DFT results

Within r2SCAN+rVV10, CrSe$_2$ (space group P$\bar{3}$m1) is found to have a constant-volume heat capacity (Cv, 50 K) of 23.7 J/(mol K), a constant-volume heat capacity (Cv, 100 K) of 49.2 J/(mol K), a constant-volume heat capacity (Cv, 200 K) of 66.3 J/(mol K), a constant-volume heat capacity (Cv, 298 K) of 70.8 J/(mol K), a constant-volume heat capacity (Cv, 600 K) of 73.8 J/(mol K) and a constant-volume heat capacity (Cv, 1000 K) of 74.4 J/(mol K).